| crystal | space group | system | method | surface energy [J/m2] |
|---|---|---|---|---|
| KNaGeO3 (100) surface | Pna21 | outermost layer Na (out of KNaGeO), subsurface O, KGeO (out of KNaGeO), O, O and KNaGeO | DFT (r2SCAN) | 0.69 |
| Ag2SiS3 | P21/c | (001) surface | r2SCAN+rVV10 | 0.36 |
| ordered Zr0.5Ti0.5O2 (010) surface | P2/c | - | DFT (r2SCAN) | 0.74 |
| Sr2Rh2Sb (110) surface | C2/c | - | r2SCAN+rVV10 | 1.04 |